{"compound": "triclinic VNdO3", "space_group": "P-1, no. 2", "method": "HSE", "remark": "4f moments left out", "sizes of the largest moments within atomic spheres (V) [μB]": 1.50, "observed": "VNdO3 (distorted perovskite, Pnma): ordered moment 1.2 μB (for V, 4.2 K, neutron diffraction)"}
{"compound": "La8Pd2Se2S3O", "space_group": "C2/m", "system": "at 4.5 GPa", "method": "SevenNet-0 (machine-learned potential)", "volume [Å³ per atom]": 24.7}
{"compound": "AlSbSe3", "space_group": "Cmc21", "method": "r2SCAN+rVV10", "formation energy [eV per atom]": -0.61}
{"compound": "hexagonal Rh2Mg3Sc3", "space_group": "P-62m, no. 189", "system": "(0001) surface plane, top layer 3 Sc, then Mg3Rh2", "method": "r²SCAN", "work function [eV]": 2.67}
{"compound": "orthorhombic InSiP3", "space_group": "Pnma, no. 62", "system": "interstitial H, optimal growth conditions for forming the defect", "method": "r2SCAN with HSE06 band edges", "formation energy with Fermi level in mid gap [eV]": 1.48}
{"compound": "hexagonal Ga5CuSc3", "space_group": "P-62m, no. 189", "method": "r²SCAN", "colour CIELAB (L*)": 78, "colour CIELAB (a*)": 2, "colour CIELAB (b*)": 0.00, "colour CIELAB (C*)": 2}
{"compound": "rhombohedral Ag4SrSb2", "space_group": "R-3m, no. 166", "system": "single platinum impurity atom", "method": "r²SCAN", "remark": "it replaces Ag; with a chemical potential of 0.0 eV for the replaced atom", "heat of solution from its element [eV]": -0.50}
{"compound": "rhombohedral scandium orthoaluminate", "space_group": "R-3, no. 148", "method": "r²SCAN", "quadrupole coupling size (Al) [MHz]": 1.76, "highest NQR line (Al) [MHz]": 0.528, "field gradient Vzz (O) [×10²¹ V/m²]": -2.73, "field gradient's asymmetry (O)": 0.85, "quadrupole coupling size (O) [MHz]": 1.69, "highest NQR line (O) [MHz]": 0.458}
{"compound": "trigonal SnInScF6", "space_group": "P3m1, no. 156", "method": "r2SCAN+rVV10", "formation energy [eV per atom]": -3.06}
{"compound": "tetragonal IrMoNb2", "space_group": "P4/mmm, no. 123", "method": "r²SCAN", "quadrupole coupling size (Mo) [MHz]": 3.09, "highest NQR line (Mo) [MHz]": 0.928}
{"compound": "cubic Zn3Hf3C", "space_group": "Fd-3m, no. 227", "method": "r²SCAN", "shear modulus [GPa]": 93.6, "Young's modulus [GPa]": 231, "Poisson ratio": 0.23, "density [g/cm³]": 11.3, "hydrostatic bulk modulus [GPa]": 145, "universal anisotropy index": 0.00}
{"compound": "AcScSeO6", "space_group": "P312", "method": "r²SCAN", "remark": "without LO-TO splitting", "highest zone-center phonon [cm⁻¹]": 692}
{"compound": "orthorhombic InBiSb2Se6", "space_group": "Imm2, no. 44", "method": "HSE", "formation energy [eV per atom]": -0.08}
{"compound": "orthorhombic InAgEu", "space_group": "Imm2, no. 44", "method": "r²SCAN", "plasma frequency [eV]": 2.40, "rms Fermi velocity [×10⁵ m/s]": 2.87, "resistivity times mean free path [×10⁻¹⁶ Ω m²]": 27.4, "lowest plasma frequency [eV]": 1.61, "highest plasma frequency [eV]": 3.14, "resistivity times mean free path along best axis [×10⁻¹⁶ Ω m²]": 17.2}
{"compound": "rhombohedral NbTa3S8", "space_group": "R-3m, no. 166", "method": "r2SCAN+rVV10", "unscreened plasma energy of free electrons [eV]": 4.35, "least unscreened plasma energy over polarisations [eV]": 1.31, "lowest plasmon [eV]": 21.48, "plasmonic quality −ε1/ε2 at 633 nm": 0.21, "sunlight absorbed by an opaque piece [%]": 56}
{"compound": "a-GeSiSe (atomic ratio Ge:Si:Se = 19:15:66)", "method": "r2SCAN+D3", "remark": "a learned potential made the glass", "formation energy [eV/atom]": -0.277}